Computed values

crystal; symmetry; method; result
ordered Sc₀.₂₅In₀.₂₅Al₀.₅N; Cm, No. 8; r2SCAN; "cell volume 163.8 Å³; number of atoms in the cell 16; volume per atom 10.23 Å³"
SrAg₂GaSn; Imm2, No. 44; r²SCAN-L; "cell volume (10 atoms) 238.6 Å³; volume per atom 23.86 Å³"
VZn₃Ga₃; R3̄m, No. 166; r2SCAN; cell volume (hexagonal axes, Z = 3) 326.4 Å³
Sr4Bi2O; I4/mmm; r²SCAN+rVV10; "cell volume 436.2 Å³; number of formula units Z 2"
U2O3; P-3m1; r²SCAN+U; cell volume (5 atoms) 77.95 Å³
Ti₅MoSi₄; P4/m, No. 83; r2SCAN; cell volume (Z = 1) 149.0 Å³
SnF₃; Fm3̄m, No. 225; r²SCAN+rVV10; "cell volume 652.5 Å³; number of atoms in the cell 32"
Zn₂GeSi₂O₈; C2/m, No. 12; PBEsol; "cell volume 283.1 Å³; number of formula units Z 2"